Computed values

## Zr3Si (space group I4/mmm)
r2SCAN meta-GGA results
remark: elastically unstable
elastic tensor component C11: 134 GPa
elastic tensor component C12: 136 GPa
elastic tensor component C13: 69.3 GPa
elastic tensor component C33: 163 GPa
elastic tensor component C44: 63.3 GPa
elastic tensor component C66: 92.7 GPa

## spinel cobalt ferrite (space group Fd-3m)
r2SCAN+U and HSE06 results
max. polar LO freq.: 642 1/cm

## TiAs (titanium arsenide) (space group P63/mmc)
r2SCAN meta-GGA results
density of states at the Fermi energy: 0.47 per eV per atom

## trigonal Pr2O2Se (01-11)/scheelite-type CaZnF4 (101) stack
r2SCAN+rVV10 results
work of separation (WoS): 1.00 J/m^2
shortest interatomic distance across the interface: 1.89 Å
interface dipole potential: -0.37 eV

## cubic Laves phase PrMg2 (111)/rhombohedral MgPSe3 (0001) stack
r2SCAN+rVV10 results
shortest interatomic distance across the interface: 2.47 Å
interface dipole potential: -1.41 eV

## LiAgFeNbO5 (space group C2)
LDA+U, by the generalised Bloch theorem results
energy lowering from the most stable collinear to a spiral spin structure, calculated with generalised Bloch boundary conditions: 13.4 meV per magnetic atom
spin-spiral period from the generalized Bloch theorem: 14 Å

## C-type yttria, vacancy–zirconium complex (VO–ZrY)
r2SCAN meta-GGA results
ε(3+/2+) − Ev: 2.06 eV
ε(2+/+) − Ev: 3.02 eV
ε(+/0) − Ev: 4.13 eV
ε(0/-) − Ev: 4.57 eV
ε(-/2-) − Ev: 4.78 eV

## BaFe4B4 (space group P42/n)
r2SCAN meta-GGA results
ΔEf: 0.0 eV per atom